Calculated properties

r2SCAN+rVV10 with HSE06 band edges gives Sm on Zn's site in MgZnTe2 (I-42d) (remark: further charges may be stable) an emission FWHM at room temperature for hole capture in charge state 0 of 0.23 eV.
HSEsol predicts that CrRu₂MgZn (Pmmn, No. 59) (+0.75% biaxial strain in the (100) plane) has a volume per atom of 13.8 A^3/atom.
r2SCAN gives Cu₃Ag (P4/nmm, No. 129) a density of states at the Fermi level of 0.29 per eV per atom.
r2SCAN+rVV10 predicts that Na₂SrBr₂Cl₂ (C2/m, No. 12) has an energy above the convex hull of 92 meV atom⁻¹, an atomization energy per atom of 3.60 eV per atom and a crystal density of 3.01 g/cm^3.
r2SCAN predicts that BaPd₂PtAs₂ (I4/mmm, No. 139) has a product of resistivity and electron mean free path along the least favourable axis of 24.2 ×10⁻¹⁶ Ω m².
r2SCAN gives BaScB₁₂ (Fm-3m, No. 225) a mean ε2 over 800–2500 nm (interband only, no Drude term) of 7.0.
optB86b-vdW predicts that Ti substituting for Zr in ZrNi2Al5 (I4/mmm) (1 in 5) has a mean density of states in a window of roughly ±0.4 eV centred on EF of 0.319 states/eV per atom.
PBEsol gives AgCuPS₄ (I-4, No. 82) (+0.75% biaxial strain in the (001) plane) a calculated band gap Eg of 0.00 eV.
evGW@r2SCAN predicts that K₂SnBrI₃ (Immm, No. 71) has a calculated min. direct gap of 2.038 eV.
r2SCAN gives CuAu6In (Amm2) a CIE 1976 lightness of 84, a colour parameter a* of 4, a CIELAB b* of 10 and a CIE 1976 a,b chroma of 10.
r2SCAN+rVV10 gives RbV₅Te₈ (C2/m, No. 12) a density of states at the Fermi level of 0.36 per eV per atom.
PBEsol, at the ground state's structure predicts that Cs₂LuYSi₂S₈ (C2, No. 5) has a predicted Ce³⁺ 5d level position below the host CBM of 0.62 eV.
BEEF-vdW gives Al₅N₂P₃ (R3m, No. 160) (-2.4% uniaxial strain along [11-20]) a lowest q = 0 optical phonon frequency ν_opt (minus sign if imaginary) of 77.43 cm⁻¹.
r2SCAN gives ScB2 on 4H-SiC(0001) an interface energy per unit area of 0.83 J/m2.
r2SCAN gives Ag3GeF7 (Cm) a second-order elastic constant C44 of 6.0 GPa, a second-order elastic constant C55 of 17.3 GPa, a second-order elastic constant C66 of 12.8 GPa, a second-order elastic constant C15 of 8.7 GPa, a second-order elastic constant C25 of -9.3 GPa and a second-order elastic constant C35 of -7.9 GPa.
r2SCAN predicts that BaGdB₁₂ (P4/mmm, No. 123) has a density of states at the Fermi level of 0.085 per eV per atom.
r2SCAN predicts that AcPd₂Al₃ (P6/mmm, No. 191) has a density of states at the Fermi level of 0.42 per eV per atom.
r2SCAN+U gives Mn6O5F7 (P1) a separation of the two highest valence bands in the VBM spin channel of 0.22 eV.
r2SCAN gives the (100) surface plane of ZnSnN₂ (P-4m2, No. 115) (remark: may be polar) a surface formation energy of 1.95 J/m2.
r2SCAN predicts that TaW₂ (I4/mmm, No. 139) has a Re(ε) at 633 nm of -1.3 and an imaginary relative permittivity (2nk) at 633 nm of 23.
LDA gives GeSnSSe (Cm) a volume per atom of 22.4 A^3/atom.
r2SCAN with HSE06 band edges predicts that the Zn self-interstitial (Znᵢ) in zinc-blende ZnO (remark: further charges may be stable) has a double donor level (+1/+2) above Ev of 2.28 eV, a double donor level (+1/+2) below Ec of 0.12 eV, a donor level (0/+1) above Ev of 2.37 eV and a donor level (0/+1) below Ec of 0.03 eV.
r2SCAN predicts that CaSn₂(OH)₆ (R-3, No. 148) has a crystal density of 3.26 g/cm^3, an energy relative to competing phases of 57 meV atom⁻¹ and an atomization energy per atom of 4.07 eV per atom.
Experimentally, PbO (phase not stated) has a band gap of 2.8 eV. r2SCAN predicts that PbO (P6₃mc, No. 186) has a r2SCAN gap without SOC of 1.88 eV.
r2SCAN+rVV10 gives Fm-3m PbSe(100) on Fd-3m ZnAl2S4(100) an ideal work of separation (W_sep) of 0.282 J/m2, a d_min (film–substrate) of 2.40 angstrom and an interface dipole (ID) of -1.08 eV.
r2SCAN gives NbPtSi (P4/nmm, No. 129) a ρλ along the c-axis of 10.01 10⁻¹⁶ Ω m².
r2SCAN+U+rVV10 predicts that RbCdFe₂Br₈ (C2/m, No. 12) has a Fe atomic magnetic moment μ(Fe) of 3.72 Bohr magnetons.
r2SCAN gives Sr₂ZnCoO₂Se₂ (P3m1, No. 156) (at 300 K) an a-axis phonon thermal conductivity κph of 6.6 W/(m K), a κL along b of 6.6 W/(m K) and a κL,c of 3.1 W/(m K).
r2SCAN+rVV10 gives ZrTiTe4 (P2/m) a PDOS(EF) of zirconium 4d orbitals per eV per atom of Zr of 0.45, a PDOS(EF) of titanium 3d orbitals per eV per atom of Ti of 0.84, a PDOS(EF) of tellurium 5s orbitals per eV per atom of Te of 0.006 and a PDOS(EF) of tellurium 5p orbitals per eV per atom of Te of 0.15.
r2SCAN gives S incorporated on the C sublattice (S(C)) in Ge₂SiC (R3m, No. 160) (14.3% S) a mean density of states in a window of roughly ±0.4 eV centred on EF of 0.171 states/eV per atom.
r2SCAN+rVV10 with HSE06 band edges gives hexagonal Ru(10-11)/orthorhombic CaCl₂(010) (remark: this method failed a lab check: a barrier's change between two metals on one substrate) a φBn of 3.26 eV and a φBp of 3.78 eV.
r2SCAN+rVV10 predicts that Ir(001) on MoSi₂(001) (molybdenum disilicide structure) has an equilibrium interface separation deq of 1.63 angstrom.